LaYCu3 (Cmcm)
functional: DFT-r2SCAN
formation energy per atom: -0.20 eV per atom